Zr<sub>2</sub>V<sub>3</sub>Ir (R-3m, #166) was studied in r2SCAN meta-GGA, where its DOS(E<sub>F</sub>) (with SOC) equals 0.45 per eV per atom and its E<sub>coh</sub> (SOC) equals 5.72 eV atom⁻¹.
Y<sub>4</sub>TeS<sub>2</sub> (R-3m, #166) was studied in r²SCAN+rVV10, where its DOS(E<sub>F</sub>) (with SOC) equals 0.33 per eV per atom.
Within r2SCAN meta-GGA, TaMoC (P4/nmm, #129) is found to have a DOS(E<sub>F</sub>) (with SOC) of 0.56 per eV per atom.
Within r2SCAN meta-GGA, TaNi5Al4 (P4/mmm) is found to have a DOS(E<sub>F</sub>) (with SOC) of 0.54 per eV per atom and an E<sub>coh</sub> (SOC) of 5.05 eV atom⁻¹.
Within r2SCAN meta-GGA, LaPt2Ge2 (P21/c) is found to have a DOS(E<sub>F</sub>) (with SOC) of 0.38 per eV per atom.
ThIr<sub>2</sub>Si<sub>2</sub> (P4/nmm, #129) was studied in r2SCAN meta-GGA, where its DOS(E<sub>F</sub>) (with SOC) equals 0.53 per eV per atom.
Within r²SCAN+rVV10, BaCuPuTe<sub>4</sub> (P2<sub>1</sub>/m, #11) is found to have a DOS(E<sub>F</sub>) (with SOC) of 0.44 per eV per atom.
Within r2SCAN meta-GGA, FrNa4Hg3F12 (Im-3) is found to have a DOS(E<sub>F</sub>) (with SOC) of 0.75 per eV per atom.
Within r2SCAN meta-GGA, Nb<sub>3</sub>Fe<sub>8</sub>Pt (R3m, #160) is found to have a DOS(E<sub>F</sub>) (with SOC) of 0.92 per eV per atom and an E<sub>coh</sub> (SOC) of 5.19 eV atom⁻¹.
Rb<sub>3</sub>Tl<sub>2</sub>PaSe<sub>6</sub> (C2/m, #12) was studied in r²SCAN+rVV10, where its DOS(E<sub>F</sub>) (with SOC) equals 0.26 per eV per atom.
Within r²SCAN+rVV10, Ba6IrP (P-31m) is found to have a DOS(E<sub>F</sub>) (with SOC) of 0.75 per eV per atom.
Within r²SCAN+rVV10, Ba<sub>2</sub>SnBi<sub>2</sub> (Immm, #71) is found to have a DOS(E<sub>F</sub>) (with SOC) of 0.52 per eV per atom.